First-principles data

Q: What does r2SCAN give for FeTh₂S₅ (space group #15)?
A: The vibrational free energy (50 K) is 34 meV/atom, the vibrational free energy (100 K) is 30 meV/atom, the vibrational free energy (200 K) is 12 meV/atom, the vibrational free energy (298 K) is -17 meV/atom, the vibrational free energy (600 K) is -147 meV/atom and the vibrational free energy (1000 K) is -379 meV/atom.